First-principles data

rhombohedral MgHfN2 (magnesium hafnium nitride) (No. 166) by r2SCAN+rVV10 → magnetic moment 0.00 μB/formula unit
tetragonal BiCoO4 (bismuth cobalt oxide) (No. 109) by r2SCAN+U → magnetic moment 0.00 μB per formula unit
LaB3O6 (C2/c) by r²SCAN → total magnetic moment 0.00 μB per formula unit
tetragonal intermetallic MnAgAu2 (No. 123) by r²SCAN → magnetic moment per formula unit 4.4 μB
rhombohedral PaTi30C31 (protactinium titanium carbide) (No. 148) by r²SCAN → total magnetic moment per formula unit 0.00 μB
orthorhombic LaTe3 (lanthanum telluride) (No. 63) by r²SCAN → magnetic moment 0.00 μB/formula unit
hexagonal intermetallic La7Lu (No. 187) by r2SCAN+rVV10 → total magnetization 0.26 μB per formula unit
tetragonal Ag2Zn2Se3 (silver zinc selenide) (No. 119) by r2SCAN+rVV10 → net magnetic moment 0.00 μB/formula unit
monoclinic Fe8Co2Si (iron cobalt silicide) (No. 12) by r²SCAN → total spin moment 24.35 μB/formula unit
cubic Sm2MgS4 (samarium magnesium sulfide) (No. 227) by r2SCAN+rVV10 (remark: 4f moments left out) → total magnetic moment 0.00 μB per formula unit
orthorhombic YFeC2 (yttrium iron carbide) (No. 38) by PBEsol (remark: doubtful; other calculations of this phase find no net moment) → net magnetic moment 0.78 μB/formula unit
orthorhombic W2AlB4 (tungsten aluminum boride) (No. 71) by PBE → total spin moment 0.00 μB per formula unit
tetragonal intermetallic BaZr4Tc3Bi (No. 129) by r²SCAN → total magnetic moment per formula unit 0.00 μB
monoclinic Fe2I4Se (No. 5) by PBE → total spin moment 0.00 μB per formula unit
trigonal K3LiCr2O8 (potassium lithium chromium oxide) (No. 164) by r²SCAN → total magnetization 0.00 μB per formula unit
tetragonal intermetallic Pd9NiAg2 (No. 123) by TM (remark: doubtful: the k-mesh, or the interpolation on it, may be too coarse; another spin order may be lower) → magnetic moment per formula unit 1.86 μB
tetragonal O6Sc2Te (No. 136) by r²SCAN → magnetic moment per formula unit 0.00 μB
tetragonal Cr5Ge3 (chromium germanide) (No. 140) by SCAN (remark: in its own antiferromagnetic order) → magnetic moment 0.00 μB/formula unit
rhombohedral MnPtF6 (manganese platinum fluoride) (No. 148) by r²SCAN (remark: not the ground state) → total magnetization 5.00 μB per formula unit
benitoite-type BaO9Si3Ti by r²SCAN → net magnetic moment 0.00 μB per formula unit
Ir2NiO6 (P42/mnm) by HISS → total magnetic moment 1.98 μB per formula unit
LiRu2B2 (Cmmm) by r²SCAN → magnetic moment 0.00 μB/formula unit
orthorhombic Na2O4Te (No. 60) by r²SCAN → net moment 0.00 μB/formula unit
tetragonal La2NSb (No. 129) by r²SCAN → total spin moment 0.00 μB/formula unit
rhombohedral CrGeMn2S6 (No. 146) by r2SCAN+rVV10 → net magnetic moment 10.41 μB/formula unit
monoclinic CsRbGa2S4 (cesium rubidium gallium sulfide) (No. 5) by PBE → magnetic moment 0.00 μB per formula unit
monoclinic NaFeO2 (sodium iron oxide) (No. 12) by SCAN → net magnetic moment 0.00 μB/formula unit
TbTl9 (P2/m) by r²SCAN (remark: 4f moments left out) → magnetic moment 0.00 μB/formula unit
tetragonal HfZr4TiSi4 (hafnium zirconium titanium silicide) (No. 83) by r²SCAN → total spin moment 0.00 μB per formula unit
rhombohedral FGe2K2Pt4 (No. 166) by r²SCAN → magnetic moment 0.00 μB/formula unit
orthorhombic intermetallic V2MnRh3 (No. 65) by r²SCAN → net magnetic moment 1.29 μB per formula unit
Fe12Ni11C6 (Fm-3m) by PBE (remark: another spin order may be lower) → total magnetic moment 25.90 μB per formula unit